First-principles data

When Ti3Ni2Ir (Cmmm) is calculated with r2SCAN meta-GGA, the volume of the conventional unit cell (Z = 2) is 166.8 Å³.
When NaH (P63/mmc) is calculated with r2SCAN meta-GGA, the unit cell volume (Z = 2) is 65.36 Å³.
We ran MACE-MPA-0 (machine-learned potential) on GaBPSb (P3m1) and found that its cell volume is 79.68 Å³ and its number of atoms in the cell is 4.
We ran PET-MAD-S 1.6 (machine-learned potential) on CaAg₄Bi (F4̄3m, No. 216) and found that its volume of the unit cell is 513.0 Å³ and its number of atoms in the cell is 24.
We ran DFT (PBEsol) on Mg₂Cd₂S₂TeSe (Pm, No. 6) and found that its unit cell volume is 214.3 Å³ and its number of formula units Z is 1.
When La₄IrPd₂ (C2/m, No. 12) is calculated with r2SCAN meta-GGA, the unit cell volume (Z = 2) is 402.2 Å³.
When SnSi₃O₈ (Pmmm, No. 47) is calculated with DFT (PBEsol), the cell volume is 107.6 Å³ and the number of atoms in the cell is 12.
When Lu₃GaN (Pm3̄m, No. 221) is calculated with r2SCAN meta-GGA, the cell volume (Z = 1) is 96.00 Å³ and the volume per atom is 19.20 Å³.
We ran DFT (PBE) on Rh₂P (dirhodium phosphide) (Fm3̄m, No. 225) and found that its unit cell volume is 170.4 Å³ and its number of atoms in the cell is 12.
We ran r²SCAN+U on Na₂LiPuBr₆ (R3, No. 146) and found that its conventional cell volume (hexagonal axes) is 903.9 Å³ and its number of formula units Z is 3.
When Li4SnH4 (I4/m) is calculated with SevenNet-l3i5 (machine-learned potential) (remark: doubtful: it relaxed to a cell whose proportions differ from the given one's by over 8%), the unit cell volume (18 atoms) is 197.2 Å³ and the volume per atom is 10.96 Å³.
When Ba₂Fe₂O₅ (dibarium ferrite) (C2, No. 5) is calculated with r2SCAN meta-GGA, the volume of the conventional unit cell is 290.0 Å³ and the number of atoms in the cell is 18.
When Ti₅Pd (Cmmm, No. 65) is calculated with r²SCAN+rVV10, the unit cell volume is 195.7 Å³ and the number of atoms in the cell is 12.
When RaAg₂ (Fd3̄m, No. 227) is calculated with r2SCAN meta-GGA, the volume of the unit cell is 664.8 Å³ and the number of atoms in the cell is 24.
When cubic cesium cadmium chloride is calculated with PBEsol+D3, the cell volume V (Z = 1) is 138.9 Å³.
When Sr2AuBi (Fm-3m) is calculated with HSE06 hybrid DFT, the unit cell volume (Z = 4) is 511.5 Å³ and the volume per atom is 31.97 Å³.